When Mg$_4$Ir$_2$B$_3$ (space group C2/m, monoclinic) is calculated with r2SCAN, the unscreened plasma energy of free electrons is 4.07 eV, the least unscreened plasma energy over polarisations is 3.29 eV, the lowest plasmon is 19.19 eV, the sunlight absorbed by an opaque piece is 53 %, the daylight through a 10 nm film is 42 % and the width of hyperbolic range is 0.00 eV. We ran r2SCAN on Ba$_2$EuReO$_6$ (space group I4/m, tetragonal) and found that its unscreened plasma energy of free electrons is 1.45 eV, its least unscreened plasma energy over polarisations is 1.37 eV, its lowest plasmon is 1.34 eV, its width of clear window above plasmon is 2.21 eV, its sunlight absorbed by an opaque piece is 72 % and its daylight through a 10 nm film is 97 %. We ran r2SCAN on Nb$_{14}$PtSn (space group Cmmm, orthorhombic) and found that its unscreened plasma energy of free electrons is 4.38 eV, its least unscreened plasma energy over polarisations is 3.59 eV, its lowest plasmon is 20.41 eV, its plasmonic quality −ε1/ε2 at 633 nm is 0.32, its sunlight absorbed by an opaque piece is 33 % and its daylight through a 10 nm film is 19 %. When CsVSe$_3$ (space group C222$_1$, orthorhombic) is calculated with r²SCAN+rVV10, the unscreened plasma energy of free electrons is 1.50 eV, the least unscreened plasma energy over polarisations is 0.62 eV, the lowest plasmon is 12.56 eV, the sunlight absorbed by an opaque piece is 68 %, the daylight through a 10 nm film is 54 % and the width of hyperbolic range is 0.30 eV.